Calculated properties

Sb4STe5 [Cm], sheet, 2 layers
functional: HLE17
remark: doubtful
conduction band minimum below the vacuum level: 5.17 eV

(101) AgMg2AlTe4 surface [I-42m, no. 121], top layer half a layer of Ag, then Te, from the bulk band edges
functional: r²SCAN+rVV10
conduction band minimum below the vacuum level: 3.35 eV

(111) CaCu3O4 surface [Pm-3n, no. 223], top layer Ca, then Cu3O4, from the bulk band edges
functional: r2SCAN
conduction band minimum below the vacuum level: 3.26 eV

(110) CaFeGaO4 surface [Cmcm, no. 63], top layer half a layer of Ca, then 2 O, from the bulk band edges
functional: r²SCAN+U
conduction band minimum below the vacuum level: 1.18 eV

Ba2NH [R-3m], (0001) surface, ending in half a plane of H over Ba, from the bulk band edges
functional: HSE06
conduction band minimum below the vacuum level: 1.93 eV

Bi2Se3 [R-3c], (0001) surface, 6.5 Å film
functional: MS-PBEl
conduction band minimum below the vacuum level: 3.80 eV

(100) MgCd2Se3 surface [Imm2, no. 44], top layer MgCd2Se3, then MgCd2Se3, from the bulk band edges
functional: r²SCAN+rVV10
conduction band minimum below the vacuum level: 4.51 eV

(010) Sr4Ti5Si4O22 surface [C2/m, no. 12], top layer half a layer of Ti2O12, then Sr4Ti3Si4O10, from the bulk band edges
functional: r2SCAN
conduction band minimum below the vacuum level: 4.87 eV

(001) Pr3NbO7 surface [Cmcm, no. 63], top layer 2 O, then PrNb, from the bulk band edges
functional: HSE06
remark: 4f levels left out
conduction band minimum below the vacuum level: 2.44 eV

Al5As2Sb3 [R3m], (11-20) surface, 6.3 Å film
functional: SOGGA
conduction band minimum below the vacuum level: 4.95 eV

two-layer pseudowollastonite (CaSiO3) [C2/c], (11-1) surface, ending in O over SiO, O and Ca, from the bulk band edges
functional: HSE06
conduction band minimum below the vacuum level: 1.58 eV

strontium nitrate (Sr(NO3)2) [Pa-3, no. 205], (110)-oriented surface, top layer half a layer of O, then NO2, from the bulk band edges
functional: r2SCAN
conduction band minimum below the vacuum level: 3.78 eV

(001) BaAu2Se2 surface [I4_1/amd, no. 141], top layer half a layer of Au, then Se, from the bulk band edges
functional: r²SCAN+rVV10
conduction band minimum below the vacuum level: 3.03 eV

(10-10) RbKNaSb surface [P-3m1, no. 164], 4.9-Å-thick slab
functional: MS1
conduction band minimum below the vacuum level: 1.31 eV

(001) LaY3Se6 surface [P2_1/m, no. 11], top layer half a layer of Y, then Se, from the bulk band edges
functional: r²SCAN+rVV10
conduction band minimum below the vacuum level: 3.78 eV

(110) Ga2SiTe surface [I-42d, no. 122], top layer Ga, then SiTe, from the bulk band edges
functional: HSE06
conduction band minimum below the vacuum level: 3.66 eV

(10-1) BaSb2B4O12 surface [C2/c, no. 15], top layer half a layer of O, then half a layer of O, B, half a layer of O, O, O, half a layer of O and B, from the bulk band edges
functional: r2SCAN
conduction band minimum below the vacuum level: 3.82 eV

(010) CuAlSTe surface [Cc, no. 9], 4.0-Å-thick slab
functional: PBEsol
conduction band minimum below the vacuum level: 3.37 eV

(010) Mn2SbVO6 surface [P2_1/c, no. 14], 5.4-Å-thick slab
functional: PBEsol
remark: not the ground state
conduction band minimum below the vacuum level: 4.34 eV

cesium tetrafluoroarsenate(III) (CsAsF4) [C2, no. 5], (100)-oriented surface, 15.2-Å-thick slab
functional: HSEsol+SOC
conduction band minimum below the vacuum level: 1.55 eV

Cu2GaAlSe2S2 [C2], (11-1) surface, ending in S over Al, from the bulk band edges
functional: HSE06
conduction band minimum below the vacuum level: 4.13 eV

(110) K2AuBi surface [Cmcm, no. 63], top layer K, then Bi, from the bulk band edges
functional: r²SCAN+rVV10
conduction band minimum below the vacuum level: 1.67 eV

Mo2SeS3 [P-6m2], (0001) surface, ending in S over Mo, S, S, Mo, S and Se, from the bulk band edges
functional: r²SCAN+rVV10
conduction band minimum below the vacuum level: 4.58 eV

(010) SrLaAgSeS2 surface [Cmcm, no. 63], top layer Sr, then 2 S, from the bulk band edges
functional: r²SCAN+rVV10
conduction band minimum below the vacuum level: 1.68 eV

nickel hydroxide (Ni(OH)2) [P-3m1, no. 164], (01-13)-oriented surface, top layer H (out of NiH2), then O, NiH (out of NiH2) and O, from the bulk band edges
functional: HSE06
conduction band minimum below the vacuum level: 0.19 eV

(110) BeGeAsP surface [Cc, no. 9], top layer half a layer of As, then Be, from the bulk band edges
functional: HSE06
conduction band minimum below the vacuum level: 3.71 eV

In5NP4 [R3m], (11-20) surface, 8.1 Å film
functional: HSE06
conduction band minimum below the vacuum level: 4.17 eV

CdAt2 [R-3m, no. 166], two-dimensional (2D) nanosheet, 4-layer slab
functional: LAK
conduction band minimum below the vacuum level: 4.03 eV

(110) In2GeTe surface [I-42d, no. 122], 4.5-Å-thick slab
functional: LDA
conduction band minimum below the vacuum level: 3.85 eV

bismuth pentafluoride (BiF5) [I4/m, no. 87], (110)-oriented surface, top layer F, then F and BiF, from the bulk band edges
functional: HSE06
conduction band minimum below the vacuum level: 8.13 eV

(001) Al2SnTe surface [I-42d, no. 122], top layer half a layer of Al, then SnTe, from the bulk band edges
functional: HSE06
conduction band minimum below the vacuum level: 3.84 eV

(11-20) BaAlSiH surface [P3m1, no. 156], top layer BaAlSiH, then BaAlSiH, from the bulk band edges
functional: r2SCAN
conduction band minimum below the vacuum level: 2.89 eV